First-principles data

Calculations on a film of Ru2B3 on GaAs (110) with r²SCAN with HSE06 band edges (remark: this method failed its lab check) yield an n-type Schottky barrier height of 0.47 eV and a p-type Schottky barrier height of 0.76 eV.

With r²SCAN+rVV10 with HSE06 band edges, we obtain for a cubic Nb3Sn (110) contact to rhombohedral RbLuO2 (10-14) (remark: this method failed a lab check: a barrier's change between two metals on one substrate) an n-type Schottky barrier height of 0.901 eV and a p-type Schottky barrier height of 4.27 eV.

With r²SCAN+rVV10 with HSE06 band edges, we obtain for a hexagonal TiB2 (10-12) contact to wurtz-stannite AgCd2GaS4 (100) (remark: this method failed a lab check: a barrier's change between two metals on one substrate) an n-type Schottky barrier height of 0.29 eV and a p-type Schottky barrier height of 1.93 eV.

With r²SCAN+rVV10 with HSE06 band edges, we obtain for the 1L WS2/Mo (110) interface (remark: this method failed a lab check: a barrier's change between two contacts, against spectra) an n-type Schottky barrier height of 0.744 eV and a p-type Schottky barrier height of 1.32 eV.

With r²SCAN+rVV10 with HSE06 band edges, we obtain for the 1L GaS/NiSi2 (111) interface (remark: this method failed a lab check: a barrier's change between two contacts, against spectra) an n-type Schottky barrier height of 0.908 eV and a p-type Schottky barrier height of 2.37 eV.

With r²SCAN with HSE06 band edges, we obtain for a film of ScAs on Ge (110) (remark: this method failed its lab check) an n-type Schottky barrier height of 0.32 eV and a p-type Schottky barrier height of 0.34 eV.

With r²SCAN+rVV10 with HSE06 band edges, we obtain for P63/mmc AuSn(0001) on F-43m ZnS(110) (remark: this method failed a lab check: a barrier's change between two metals on one substrate) an n-type Schottky barrier height of 1.65 eV and a p-type Schottky barrier height of 1.75 eV.

Calculations on the Au (001)–Na2O (110) interface with r²SCAN+rVV10 with HSE06 band edges yield an n-type Schottky barrier height of 1.70 eV.

Calculations on the La (001)–tetragonal zirconia-type ZrO2 (001) interface with r²SCAN+rVV10 with HSE06 band edges yield an n-type Schottky barrier height of 0.72 eV.

With r²SCAN with HSE06 band edges, we obtain for a film of CoSi2 on CdTe (001) (remark: this method failed a lab check: a barrier's change between two contacts on one III–V crystal; this method failed a lab check: a barrier's change between two nitrides or other such compounds on Si or Ge) an n-type Schottky barrier height of 0.68 eV and a p-type Schottky barrier height of 0.56 eV.

With r²SCAN with HSE06 band edges, we obtain for a film of Nb3Au2 on CdTe (001) (remark: this method failed its lab check) an n-type Schottky barrier height of -0.01 eV and a p-type Schottky barrier height of 1.26 eV.

Calculations on P4/nmm HfSiS(001) on Fm-3m CsH(100) with r²SCAN+rVV10 with HSE06 band edges (remark: this method failed a lab check: a barrier's change between two metals on one substrate) yield an n-type Schottky barrier height of 2.78 eV and a p-type Schottky barrier height of 0.444 eV.

With r²SCAN with HSE06 band edges, we obtain for a film of Mo5Si3 on Si (111), with segregated N (remark: this method failed its lab check) an n-type Schottky barrier height of 0.52 eV and a p-type Schottky barrier height of 0.60 eV.

Calculations on Pm-3m RuAl(110) on F-43m CdS(110) with r²SCAN+rVV10 with HSE06 band edges (remark: this method failed a lab check: a barrier's change between two metals on one substrate) yield an n-type Schottky barrier height of -0.04 eV and a p-type Schottky barrier height of 2.15 eV.

With r²SCAN+rVV10 with HSE06 band edges, we obtain for a tetragonal YSi2 (103) contact to orthorhombic SiSe2 (100) (remark: this method failed a lab check: a barrier's change between two metals on one substrate) an n-type Schottky barrier height of 0.44 eV and a p-type Schottky barrier height of 2.21 eV.

With r²SCAN+rVV10 with HSE06 band edges, we obtain for I4/m Ti5Te4(100) on I-43d Sc4C3(110) (remark: this method failed a lab check: a barrier's change between two metals on one substrate) an n-type Schottky barrier height of 0.85 eV and a p-type Schottky barrier height of 0.11 eV.